At the r²SCAN level, γ-P3N5 (Imm2) (at 600 K) shows a third-order force as a percentage of the second-order force for classical thermal displacements of 13, a percentage share of four-phonon interactions in the scattering of heat-conducting phonons of 5 and an off-diagonal contribution to lattice thermal conductivity in percent of 2.

At the r2SCAN+rVV10 level, SiF4 (I-43m) shows a G of 6 GPa and an elastic modulus of 15 GPa.

According to r2SCAN+rVV10, Pm-3m NbIr3(110) on Pm-3m TiIr3(110), fit 3 has a work per unit area to separate the interface into two free surfaces of 7.55 J/m^2, a shortest film–substrate distance of 2.70 Å and a junction contact potential of -0.835 eV.

According to r2SCAN with HSE06 band edges, a Be-for-B substitution in high-temperature LaBO3 (optimal growth conditions for forming the defect) has a ΔHf (EF = E_VBM + Eg/2) of -0.25 eV.